Computed values

cheremnykhite (Pb₃Zn₃V₂TeO₁₄)
functional: r²SCAN
density: 6.30 g/cm³
energy above the convex hull of competing phases: -18 meV/atom
E_coh per atom: 4.62 eV/atom
measured: density 6.343 g/cm³ (trigonal, X-ray density)